amorphous HfO2, S on Hf's site, mean over sites, Fermi level at the valence band's top, against orthorhombic S8 and hcp Hf by DFT (r2SCAN) (remark: the same calculation in HSE06 failed its lab check; a learned potential made the glass) -> formation energy (charge +2) 5.43 eV, formation energy (charge +1) 8.29 eV, formation energy (charge 0) 8.79 eV, formation energy (charge -1) 11.94 eV
amorphous ZrO2, Cd on Zr's site, mean over sites, Fermi level at the valence band's top, against hcp Cd and ω-Zr by DFT (r2SCAN) (remark: the same calculation in HSE06 failed its lab check; a learned potential made the glass) -> formation energy (charge -1) 10.82 eV, formation energy (charge -2) 11.37 eV
amorphous GeO2, Ga_Ge, site average, EF = 0 at the valence band edge, reference phases: Ga (α), Ge by DFT (r2SCAN) (remark: the same calculation in HSE06 failed its lab check; a learned potential made the glass; only 2 of 6 sites gave a value) -> formation energy (charge -2) 7.88 eV
amorphous Al2SiO5, In_Al, site-averaged, EF at the VBM, chemical potentials from tetragonal In and fcc Al by DFT (r2SCAN) (remark: the same calculation in HSE06 failed its lab check; a learned potential made the glass) -> formation energy (charge +1) 4.24 eV, formation energy (charge 0) 4.16 eV, formation energy (charge -1) 7.87 eV, formation energy (charge -2) 11.17 eV
ZrSiO4, neutral O vacancy, zircon-type, charge 0 by hybrid DFT (HSE06) (remark: this method missed its lab check) -> formation energy (against half a free O2 molecule) 5.91 eV
amorphous La2Hf2O7, Cl on O's site, mean over sites, Fermi level at the valence band's top, against Cl2 molecules and O2 molecules by hybrid DFT (HSE06) (remark: this method failed its lab check; a learned potential made the glass) -> formation energy (charge +1) -1.46 eV